Calculated properties

* Mn2CuGe2 (space group P2/c, #13), As at the Ge position (AsGe) (6-fold site), 1 in 12: PBEsol ΔE_sub 0.03 eV
* Ba3In2O6 (space group I4/mmm), Lu substituting for Ba (8-fold site), 1 in 9: PBEsol ΔE_sub -1.16 eV
* InNi4Pd (space group F-43m, #216), Ga at the In position (GaIn), 1 in 4: r2SCAN+SOC ΔE_sub 0.25 eV
* pyrite-type lead dioxide, Nb at the Pb position (NbPb), 1 in 16: AM05 (remark: doubtful: it includes the strain energy of another functional's geometry) ΔE_sub -6.09 eV